[r²SCAN] Sc5Ir6Sn in C2/m, Ti substituting for Sc (site 2 of 3), 1 in 10: lattice parameter a = 8.092 angstrom, cell length b = 13.22 angstrom, unit-cell parameter c = 4.410 angstrom, ⟨d_NN⟩ (dopant site, 14-fold coordination) = 2.933 angstrom, ΔV_atom/V_atom = -0.717 %
[r²SCAN] SrCu in No. 62, Hf on the Sr site (Hf_Sr) (7-fold site), 1 in 16: lattice parameter a = 16.15 angstrom, cell length b = 4.356 angstrom, unit-cell parameter c = 6.227 angstrom, ΔV_atom/V_atom = -3.193 %